crystal & symmetry & theory & result \\
\hline
Ir$_{3}$Si & No. 140 & PET-MAD-S 1.6 (machine-learned potential) & cell volume V (16 atoms) 219.3 Å³ \\
AgAu$_{7}$ & No. 225 & r2SCAN & volume of the unit cell (32 atoms) 559.7 Å³ \\
ScNi2 & Fd-3m & BLYP & conventional cell volume (24 atoms) 342.7 Å³; volume per atom 14.28 Å³ \\
PbFe2SnO6 & P4/mmm & MACE-MPA-0 (machine-learned potential) & unit cell volume 122.1 Å³; number of formula units Z 1 \\
Ag$_{3}$Ca & No. 63 & r2SCAN & unit cell volume (16 atoms) 344.6 Å³; volume per atom 21.54 Å³ \\
Cl$_{6}$Cs$_{2}$Sn & No. 164 & HSE06 & cell volume V 300.8 Å³; number of atoms in the cell 9; volume per atom 33.43 Å³ \\
Cd2PbS3 & P63mc & PBEsol & conventional cell volume (12 atoms) 330.9 Å³; volume per atom 27.57 Å³ \\
Ge2STe & Pm & PBEsol & unit cell volume 96.12 Å³; number of atoms in the cell 4 \\
delta-AuSn & P63/mmc & PET-OMat-S (machine-learned potential) & cell volume V 95.45 Å³; number of formula units Z 2 \\
CaPdCl6 & R-3m & HSE06+D3 & unit cell volume (hexagonal axes) 698.7 Å³; number of formula units Z 3 \\
Bi$_{2}$CdGe & No. 122 & r2SCAN & conventional cell volume (16 atoms) 557.4 Å³; volume per atom 34.84 Å³ \\
Br$_{4}$CdGe & No. 12 & LDA & cell volume (12 atoms) 327.9 Å³; volume per atom 27.32 Å³ \\
IrNiTaZn & No. 119 & PET-OMat-S (machine-learned potential) & unit cell volume 113.6 Å³; number of formula units Z 2 \\
Ir$_{2}$Ni & No. 65 & MACE-MPA-0 (machine-learned potential) & volume of the unit cell (12 atoms) 162.0 Å³; volume per atom 13.50 Å³ \\
AlZrMoS5 & Pca21 & r2SCAN+rVV10 & unit cell volume 666.2 Å³; number of formula units Z 4 \\
BiFeO$_{3}$ & No. 54 & r2SCAN+rVV10 & unit cell volume (Z = 4) 323.6 Å³; volume per atom 16.18 Å³ \\